Calculated properties

When YAlO3(100) with a Pd(111) overlayer is calculated with r2SCAN+rVV10 (remark: this method failed a lab check: a work of adhesion's change between two substrates), the work of separation is 1.43 J/m², the work of adhesion (at most twice the metal's surface energy) is 1.43 J/m² and the contact angle is 104 degrees. When rock-salt InTe(100) on top of orthorhombic Si2CN4(100) is calculated with r2SCAN+rVV10 (remark: this method failed a lab check: work of separation), the work of separation is 0.76 J/m². We ran r2SCAN+rVV10 on monoclinic BiO2(100) on top of hexagonal MoSe2(0001) and found that its work of separation is 0.26 J/m², its shortest distance across is 3.42 Å and its interface dipole is -0.02 eV. When Pt(111) on MoO3(100) (molybdite structure) is calculated with r2SCAN+rVV10 (remark: this method failed a lab check: a work of adhesion's change between two substrates), the work of separation is 0.54 J/m², the work of adhesion (at most twice the metal's surface energy) is 0.54 J/m² and the contact angle is 138 degrees. When rhombohedral Bi4Te3(10-14) on top of zinc-blende AlSb(111)B is calculated with r2SCAN+rVV10, the work of separation is 0.76 J/m², the shortest distance across is 2.62 Å and the interface dipole is -0.35 eV. We ran r2SCAN+rVV10 on tetragonal Fe2B(001) on top of L12 VRh3(100) and found that its work of separation is 5.83 J/m², its shortest distance across is 2.27 Å and its contact potential is 0.56 eV. We ran r2SCAN+rVV10 on P6/mmm ZrB2(10-11) on P6/mmm HfB2(10-11) and found that its work of separation is 6.59 J/m², its shortest distance across is 1.82 Å and its contact potential is -0.246 eV. We ran r2SCAN+rVV10 on Al3Sc(111) on InTaO4(010) (wolframite structure) (remark: this method failed its lab check) and found that its work of separation is 1.84 J/m², its work of adhesion (at most twice the metal's surface energy) is 1.84 J/m² and its contact angle is 77 degrees. We ran r2SCAN+rVV10 on hexagonal Y5Ge3(0001) on top of hexagonal WC(11-20) and found that its work of separation is 3.08 J/m², its shortest distance across is 2.33 Å and its contact potential is -2.39 eV. When body-centered tetragonal In(101) on top of cubic VN(100) is calculated with r2SCAN+rVV10, the work of separation is 0.904 J/m², the shortest distance across is 2.44 Å and the contact potential is 0.260 eV. We ran r2SCAN+rVV10 on monoclinic Al2O3(100) on top of cubic AlP(110) and found that its work of separation is 0.457 J/m², its shortest distance across is 1.91 Å and its interface dipole is -1.02 eV. When I4/mmm SrO2(001) on P4mm BaTiO3(100) is calculated with r2SCAN+rVV10, the work of separation is 0.739 J/m², the shortest distance across is 2.01 Å and the interface dipole is -0.720 eV. We ran r2SCAN+rVV10 on cubic LaMg(100) on top of TiO2(112) (I41/amd) (remark: this method failed a lab check: work of separation) and found that its work of separation is 2.20 J/m². We ran r2SCAN+rVV10 on rhombohedral KErS2(0001) on top of orthorhombic Ag3AsS4(010) and found that its work of separation is 0.385 J/m², its shortest distance across is 3.30 Å and its interface dipole is -3.24 eV. When R-3m Bi4Se3(0001) on P42/mnm GeO2(100) is calculated with r2SCAN+rVV10 (remark: this method failed a lab check: work of separation), the work of separation is 0.323 J/m². We ran r2SCAN+rVV10 on Fm-3m BaTe(100) on P-421m BaSe3(001) and found that its work of separation is 0.324 J/m², its shortest distance across is 3.27 Å and its interface dipole is -0.334 eV. When Cmcm BaPdS2(110) on P63mc ZnO(0001)A is calculated with r2SCAN+rVV10, the work of separation is 1.28 J/m², the shortest distance across is 2.26 Å and the interface dipole is -0.266 eV. When rhombohedral CaCN2(01-12) on top of rhombohedral Bi2Te2Se(0001) is calculated with r2SCAN+rVV10, the work of separation is 0.315 J/m², the shortest distance across is 3.31 Å and the interface dipole is -0.178 eV. We ran r2SCAN+rVV10 on rhombohedral KNdS2(0001) on top of orthorhombic MgB7(011) and found that its work of separation is 0.45 J/m², its shortest distance across is 2.96 Å and its interface dipole is -2.82 eV. When tetragonal Ba2ZrO4(001) on top of tetragonal BaTiO3(110), coincidence cell 2 is calculated with r2SCAN+rVV10, the work of separation is 0.647 J/m², the shortest distance across is 2.55 Å and the interface dipole is -1.13 eV. We ran r2SCAN+rVV10 on P63/mcm Zr5Ge3(10-10) on Pnma SrZrO3(001) (remark: this method failed a lab check: work of separation) and found that its work of separation is 2.47 J/m². When rutile IrO2(110) on top of hexagonal NbB2(10-11) is calculated with r2SCAN+rVV10, the work of separation is 2.58 J/m², the shortest distance across is 1.46 Å and the contact potential is 1.65 eV. When CaF2(110) with a Sr(001) overlayer is calculated with r2SCAN+rVV10 (remark: this method failed a lab check: a work of adhesion's change between two substrates), the work of separation is 0.620 J/m², the work of adhesion (at most twice the metal's surface energy) is 0.621 J/m² and the contact angle is 61.1 degrees. When trigonal MgAl2C2(10-11) on top of orthorhombic Bi2S3(100) is calculated with r2SCAN+rVV10, the work of separation is 0.58 J/m² and the shortest distance across is 2.27 Å. When Fd-3m SrPd2(111) on Pm-3m Ni3Si(111) is calculated with r2SCAN+rVV10, the work of separation is 2.37 J/m², the shortest distance across is 2.41 Å and the contact potential is -2.32 eV. We ran r2SCAN+rVV10 on R-3m MgAl2Se4(0001) on Pnma YF3(101) and found that its work of separation is 0.28 J/m², its shortest distance across is 2.92 Å and its interface dipole is -0.38 eV. We ran r2SCAN+rVV10 on tetragonal LaOBr(001) on top of cubic Ag3PO4(100) and found that its work of separation is 0.714 J/m², its shortest distance across is 2.62 Å and its interface dipole is -0.0509 eV. We ran r2SCAN+rVV10 on hexagonal Mg(0001) on top of zircon-type CaCrO4(100) (remark: this method failed a lab check: work of separation) and found that its work of separation is 2.64 J/m². When cubic PbS(111) on top of rhombohedral Al2O3(0001) is calculated with r2SCAN+rVV10, the work of separation is 1.04 J/m², the shortest distance across is 2.27 Å and the interface dipole is 0.292 eV. When tetragonal TiAl(101) on top of cubic La2Hf2O7(110) is calculated with r2SCAN+rVV10 (remark: this method failed a lab check: work of separation), the work of separation is 1.03 J/m². We ran r2SCAN+rVV10 on rhombohedral Al4C3(0001) on top of hexagonal ZnO(11-20), coincidence cell 3 and found that its work of separation is 1.55 J/m², its shortest distance across is 1.83 Å and its interface dipole is -0.619 eV. We ran r2SCAN+rVV10 on Im-3m W(110) on P63/mmc Zr(0001) and found that its work of separation is 4.77 J/m², its shortest distance across is 2.64 Å and its contact potential is 0.401 eV.